DFT results

Q: What does r2SCAN meta-GGA give for Os₂PrSi₂ in I4/mmm?
A: The cell volume is 176.0 Å³ and the number of formula units Z is 2.

Task: estimate the DFT (PBEsol) result for Fe5Co3 in R32.
Answer: unit cell volume (hexagonal axes, 24 atoms) 267.2 Å³

Q: What does r2SCAN meta-GGA give for SiO₂H₂F₂ in P2₁/c?
A: The volume of the unit cell (Z = 4) is 226.8 Å³.

Task: estimate the PET-MAD-S 1.6+D3(BJ) (machine-learned potential) result for ZnSnSe₂ in P3m1.
Answer: unit cell volume (Z = 2) 220.4 Å³

Q: What does r2SCAN meta-GGA give for PuAg₂F₆ in Immm?
A: The unit-cell volume is 270.0 Å³ and the number of atoms in the cell is 18.

Task: estimate the DFT (PBEsol) result for AuInLi₆S₄ in R3̄.
Answer: conventional cell volume (hexagonal axes) 648.3 Å³, number of formula units Z 3 and volume per atom 18.01 Å³

Task: estimate the MS-PBEl result for AlB2-type ZrB₂.
Answer: cell volume (Z = 1) 30.85 Å³

Task: estimate the r2SCAN meta-GGA result for CuBaAs in I4₁md.
Answer: cell volume (Z = 4) 298.8 Å³

Q: What does DFT (PBE) give for EuPO4 in P21/c?
A: The unit cell volume (24 atoms) is 297.6 Å³.

Q: What does r2SCAN meta-GGA give for Ga₃ZnY in I4mm?
A: The cell volume V is 184.6 Å³, the number of formula units Z is 2 and the volume per atom is 18.46 Å³.

Q: What does r2SCAN meta-GGA give for anatase-type SnO₂?
A: The conventional cell volume is 163.1 Å³, the number of formula units Z is 4 and the volume per atom is 13.59 Å³.

Task: estimate the MACE-MPA-0 (machine-learned potential) result for CuCaAs in P6̄2m.
Answer: cell volume 173.6 Å³, number of formula units Z 3 and volume per atom 19.28 Å³

Task: estimate the r2SCAN+rVV10 result for Ru₂CuOI₆ in Cm.
Answer: unit cell volume (Z = 2) 597.4 Å³

Q: What does r2SCAN meta-GGA give for Au₈PdMg₂ in C2/m?
A: The unit-cell volume (22 atoms) is 376.1 Å³.

Q: What does r2SCAN meta-GGA give for MnVLaB₆ in Imm2?
A: The unit cell volume (Z = 2) is 177.7 Å³ and the volume per atom is 9.870 Å³.

Q: What does DFT (PBEsol) give for MnSi₂ in P4/mmm?
A: The unit cell volume is 37.97 Å³ and the number of atoms in the cell is 3.

Q: What does rev-vdW-DF2 give for PbCuOBr in P21/m?
A: The volume of the unit cell (8 atoms) is 176.1 Å³.

Q: What does r2SCAN+rVV10 give for ZrOTe in P4/nmm?
A: The unit cell volume is 119.5 Å³ and the number of atoms in the cell is 6.

Task: estimate the r2SCAN+rVV10 result for Dy₂PmNa₃Te₆ in C2/m.
Answer: unit cell volume (Z = 2) 754.1 Å³ and volume per atom 31.42 Å³

Task: estimate the DFT (PBEsol) result for Si3Se4 in C2/m.
Answer: cell volume (Z = 2) 286.0 Å³

Q: What does r2SCAN meta-GGA give for Pb₅Se₄Te in I4/mmm?
A: The unit cell volume is 612.3 Å³ and the number of formula units Z is 2.

Task: estimate the SevenNet-0 (machine-learned potential) result for TiGeSi in C2/c.
Answer: cell volume V 181.9 Å³ and number of formula units Z 4

Q: What does DFT (PBEsol) give for Sn3Ge2Si7 in Cm?
A: The volume of the conventional unit cell is 565.9 Å³ and the number of atoms in the cell is 24.

Task: estimate the DFT-LDA result for zircon (ZrSiO₄).
Answer: unit cell volume (24 atoms) 255.6 Å³

Q: What does r2SCAN+rVV10 give for GaCsSe₃ in P2₁/c?
A: The unit cell volume is 634.0 Å³ and the number of formula units Z is 4.

Q: What does r2SCAN meta-GGA give for Fe₆C in C2/m?
A: The volume of the unit cell is 152.9 Å³, the number of atoms in the cell is 14 and the volume per atom is 10.92 Å³.

Q: What does PET-MAD-S 1.6 (machine-learned potential) give for Y5TiZn6 in Immm?
A: The conventional cell volume is 512.0 Å³ and the number of formula units Z is 2.

Q: What does DFT (PBEsol) give for SbGa₅As₆ in P31m?
A: The conventional cell volume is 290.8 Å³, the number of formula units Z is 1 and the volume per atom is 24.23 Å³.

Q: What does PET-OMat-S (machine-learned potential) give for RuThSi₃ in I4mm?
A: The volume of the conventional unit cell is 178.0 Å³ and the number of atoms in the cell is 10.

Task: estimate the r2SCAN+D3(BJ) result for InS in R3m.
Answer: volume of the conventional unit cell (hexagonal axes) 316.4 Å³ and number of atoms in the cell 12

Q: What does SevenNet-0 (machine-learned potential) give for SnRuSr₂O₆ in P4/mcc?
A: The conventional cell volume (Z = 2) is 265.1 Å³ and the volume per atom is 13.26 Å³.

Task: estimate the r2SCAN meta-GGA result for Cs2Pb2STe2 in C2/m.
Answer: cell volume V (14 atoms) 623.7 Å³ and volume per atom 44.55 Å³